Computed values

According to r2SCAN with HSE06 band edges, the point defect $\mathrm{La_{Ba}}$ in BaSi$_{7}$N$_{10}$ in Pc, no. 7 (growth conditions most conducive to defect formation) (remark: further charges may be stable) has a formation energy (charge +1, Fermi level at VBM) of -1.90 eV.

At the r2SCAN with HSE06 band edges level, the point defect $\mathrm{N_{i}}$ in wurtsalt ZnZrN$_{2}$ (in equilibrium with the competing phases the host would decompose into) (remark: further charges may be stable) shows a formation energy (charge +1, Fermi level at VBM) of 2.75 eV, a formation energy (charge 0, Fermi level at VBM) of 3.79 eV, a formation energy (charge -1, Fermi level at VBM) of 4.80 eV and a formation energy (charge -3, Fermi level at VBM) of 10.75 eV.

At the r2SCAN with HSE06 band edges level, the point defect $\mathrm{Vac_{Ag}}$ in AgMgVO$_{4}$ in Pnma, no. 62 (in equilibrium with the competing phases the host would decompose into) (remark: further charges may be stable) shows a formation energy (charge +1, Fermi level at VBM) of 1.91 eV, a formation energy (charge 0, Fermi level at VBM) of 1.17 eV and a formation energy (charge -1, Fermi level at VBM) of 1.81 eV.

At the r2SCAN with HSE06 band edges level, the point defect $\mathrm{V_{Ti}}$ in TiSn$_{3}$O$_{8}$ in Immm, no. 71 (growth conditions most conducive to defect formation) (remark: further charges may be stable) shows a formation energy (charge -4, Fermi level at VBM) of 15.69 eV.

According to r2SCAN with HSE06 band edges, S on O's site in Al2O3 in Pbcn (site 8d at 0.15 0.39 0.4, in the growth that favours it most) (remark: further charges may be stable) has a formation energy (charge +4, Fermi level at VBM) of -2.73 eV, a formation energy (charge +3, Fermi level at VBM) of -0.97 eV, a formation energy (charge +2, Fermi level at VBM) of -0.52 eV, a formation energy (charge +1, Fermi level at VBM) of 1.36 eV and a formation energy (charge 0, Fermi level at VBM) of 3.41 eV.

According to r2SCAN with HSE06 band edges, the point defect $\mathrm{Vac_{O}}$ in AlVO$_{4}$ in I$\bar{4}$, no. 82 (growth conditions most conducive to defect formation) (remark: further charges may be stable) has a formation energy (charge +2, Fermi level at VBM) of 0.94 eV, a formation energy (charge +1, Fermi level at VBM) of 1.25 eV, a formation energy (charge 0, Fermi level at VBM) of 4.06 eV and a formation energy (charge -1, Fermi level at VBM) of 9.26 eV.

According to r2SCAN with HSE06 band edges, the point defect $\mathrm{Sn_{Ti}}$ in Ti$_{3}$Sn$_{7}$O$_{20}$ in Cmmm, no. 65 (2a position (0, 0, 0), optimal growth conditions for forming this defect) (remark: Its formation energy is below zero at every Fermi level, so either the crystal takes up this defect in bulk, or a competing phase that would limit it isn't listed) has a formation energy (charge 0, Fermi level at VBM) of -0.25 eV.

At the r2SCAN with HSE06 band edges level, Se vacancy in chalcopyrite CuInSe2 in I-42d (in the growth that favours it most) shows a formation energy (charge +2, Fermi level at VBM) of 1.41 eV, a formation energy (charge 0, Fermi level at VBM) of 1.35 eV and a formation energy (charge -1, Fermi level at VBM) of 2.64 eV.